NaBiSe2 (Fd-3m) / r2SCAN+rVV10 / magnetic moment: 0.00 μB per formula unit
chromium(II) chloride (CrCl2) (Pnnm, No. 58) / r2SCAN+D3 (remark: D3 may have made this false; in its own antiferromagnetic order) / total magnetic moment per formula unit: 0.00 μB